r²SCAN gives an interstitial H atom in B2 CoAl a binding energy Eb of one inserted H atom of -0.81 eV, an effective volume of one added hydrogen atom of 3.7 Å^3 and a change in the cell's net magnetic moment due to a single hydrogen interstitial of 0.00 μ_B.

revTPSS predicts that an interstitial H atom in Mg₄In₂N (space group I4₁/amd, #141) (remark: in a cell of 28 atoms) has a binding energy Eb of one inserted H atom of -0.58 eV and an effective volume of one added hydrogen atom of 2.7 Å^3.